Simulation summary

formula; symmetry; system; method; remark; result
Au2Sb; C2/m; -; r²SCAN; -; "stiffness coefficient c11 110 GPa; stiffness coefficient c12 103 GPa; stiffness coefficient c13 82.1 GPa; stiffness coefficient c22 124 GPa; stiffness coefficient c23 78.2 GPa; stiffness coefficient c33 105 GPa"
KGeTe₃; P1̄, triclinic; -; r2SCAN+rVV10; -; "rigidity modulus 7.4 GPa; Young's modulus (Y) 19.4 GPa; negative ratio of transverse to axial strain 0.32; calculated density 4.63 g cm⁻³; K 16.9 GPa; universal elastic anisotropy index 4.0"
alpha-Zn₃(BO₃)(PO₄); -; Zn vacancy (V_Zn) diffusion, ion charge: 2, path: the easiest; r2SCAN on a learned potential's paths; -; migration energy ΔEm 0.79 eV
Fe3B; Cmcm; -; r²SCAN; -; "plasma frequency ωp 4.95 eV; root-mean-square Fermi velocity 4.97 ×10⁵ m/s; ρλ 11.5 ×10⁻¹⁶ Ω m²; minimum unscreened plasma frequency 4.88 eV; maximum Drude plasma frequency 5.06 eV; ρ × λ (best axis) 10.7 ×10⁻¹⁶ Ω m²"
K₁₂O₃SI₄; Im3̄m, cubic; -; r2SCAN+rVV10; -; "ηQ(I) 0.00; abs(CQ) for I 89.9 MHz; highest NQR transition frequency for I 27.0 MHz"
ScTiO; P4/nmm, tetragonal; -; r²SCAN; -; magnetization M 0.00 μB/atom
Ba₃ScHf₂O₉; P3̄m1, trigonal; neutral Nᵢ, 30-atom cell; BEEF-vdW; doubtful: the average over energy may be far from the value at the Fermi level itself, and can even change the other way; DOS within ~0.4 eV of EF 0.091 states/eV per atom
CsBaP; P4/nmm, tetragonal; -; r²SCAN; -; "calculated density 3.873 g cm⁻³; average nearest-neighbor distance ⟨dNN⟩ 3.301 Å; unit-cell parameter a 5.617 Å; cell parameter along the c axis 8.186 Å; mean distance d_avg of the 4 nearest atoms from the Ba site 3.214 Å"
LiLaSe₂; P3̄m1, trigonal; -; WC; -; cell volume per atom 25.7 Å^3/atom
CaB₂N₂H₁₀; C2, monoclinic; -; r2SCAN+rVV10 shifted to the HSE06 gap; -; "long-wavelength refractive index 1.66; ε∞ 2.76; refractive index n (λ = 589 nm) 1.68; birefringence in the long-wavelength limit 0.013; Δn at 589 nm 0.014; Abbe number 48"
C₁₆H₂₃N₃O₆; P1, triclinic; -; r2SCAN+rVV10; -; "nearest-neighbour H–O distance 0.99 Å; nearest-neighbour H–N distance 1.01 Å; nearest-neighbour C–H distance 1.08 Å; nearest-neighbour C–O distance 1.22 Å; nearest-neighbour C–N distance 1.29 Å; distance between nearest carbon atoms 1.38 Å"
BiSb₃Te₆; R3̄m, rhombohedral; p-type conduction; HSE06 + SOC; -; "peak relaxation-time-normalized power factor at 300 K 20 ×10¹⁰ W/(m K² s); peak relaxation-time-normalized power factor at 600 K 39 ×10¹⁰ W/(m K² s); peak relaxation-time-normalized power factor at 900 K 51 ×10¹⁰ W/(m K² s)"